According to r2SCAN, Cr2ZnC in No. 194 has a unit cell volume (Z = 2) of 90.40 Å³.